Calculated properties

We ran r²SCAN on Ag1 Ca2 Cu1 (No. 11) and found that its interband ε2 at 0.5 eV is 37, its interband ε2 at 0.75 eV is 44, its interband ε2 at 1 eV is 25, its interband ε2 at 1.25 eV is 16, its interband ε2 at 1.5 eV is 12 and its interband ε2 at 2 eV is 11.
When TiMn2Si (Fm-3m) is calculated with mBEEF (remark: doubtful), the magnetization M is 0.50 μ_B/atom.
We ran r2SCAN+rVV10 shifted to the HSE06 gap on Cd2 Cl6 Cu1 (No. 12) and found that its calculated absorption onset relative to the band gap is 0.15 eV, its E_onset (direct absorption, α = 10/μm) is 3.57 eV, its direct optical absorption coefficient α at λ = 589 nm is 0.00 per μm and its ideal PCE at 0.5 μm absorber thickness (direct transitions only) is 10.9 %.
When Si25.2Ca15.5O46.3N13.1 glass is calculated with r2SCAN+rVV10 (remark: a learned potential made the glass; this method failed its lab check; its conductivities tend to be low), the kAF (T = 100 K) is 0.454 W/mK, the kAF (T = 150 K) is 0.625 W/mK, the kAF (T = 200 K) is 0.738 W/mK, the kAF (T = 250 K) is 0.815 W/mK, the kAF (T = 400 K) is 0.947 W/mK and the kAF (T = 500 K) is 0.992 W/mK.